DFT results

cubic tricobalt tetraoxide | r²SCAN | unit cell volume 521.9 Å³ | number of formula units Z 8
BaY2Zr (P-6m2) | PET-MAD-S 1.6 (machine-learned potential) | unit cell volume (4 atoms) 136.1 Å³
AcFeO6I (P312) | r²SCAN | unit cell volume (9 atoms) 130.0 Å³
AlGa4InSb6 (P3m1) | PET-MAD-S 1.6 (machine-learned potential) | unit cell volume (Z = 1) 360.0 Å³
Mg4Cu5Zn (P4/mmm) | r²SCAN | unit cell volume 146.0 Å³ | number of atoms in the cell 10
MoTiN2 (R-3m) | GGA-PBE | conventional cell volume (hexagonal axes) 117.9 Å³ | number of atoms in the cell 12
NiBaNa2H8 (P-3m1) | r²SCAN | volume of the conventional unit cell 148.0 Å³ | number of formula units Z 1
CdCu2SiS2Te2 (C2) | HSE | cell volume (16 atoms) 376.4 Å³